Ta$_{6}$W$_{5}$Ru [Immm] was studied in DFT (PBEsol), where its θ$_{D}$ from the mean sound velocity equals 326.3 K.
CsRb$_{3}$Se$_{2}$ [P$\bar{4}$m2] was studied in HSEsol, where its θ$_{D}$ from the mean sound velocity equals 130.1 K.
Within DFT (PBEsol), Zn$_{2}$SeTe [P4/mmm] is found to have a θ$_{D}$ from the mean sound velocity of 272.9 K.
Ti$_{2}$HfC$_{3}$ [Immm] was studied in HISS, where its θ$_{D}$ from the mean sound velocity equals 765.8 K.